First-principles data

Q: What does r2SCAN meta-GGA give for Co4YLaP4 (space group P4/mmm)?
A: The CIELAB lightness L* is 72, the colour parameter a* is 1, the b* is 4 and the CIELAB chroma C* is 4.

Task: estimate the r2SCAN+rVV10 with HSE06 band edges result for Nd at the Ga position (Nd_Ga) in ordered GaSb0.25As0.75 (space group P-43m) (under the most favorable growth conditions for the defect).
Answer: defect formation energy with E_F halfway between the VBM and CBM 2.33 eV